Calculated properties

formula, symmetry, theory, atomic volume [Å³/atom]
monoclinic Tl4TiSnO6, "P21/m, No. 11", r2SCAN+U, 20
trigonal RbSrSbCl6, "P312, No. 149", r2SCAN+rVV10, 34
Na2AgAsS4, I-4, r2SCAN+rVV10, 23
monoclinic Al8C2S7O, "Cm, No. 8", PBEsol, 18
orthorhombic H2HgNCl, "Pmma, No. 51", r2SCAN+D4+SOC, 15
orthorhombic Pt2ZrGe, "Cmcm, No. 63", r2SCAN, 17
La2O2(SO4), C2/c, RPBE, 15
Mg5ZnS3Se3, R3, LDA, 23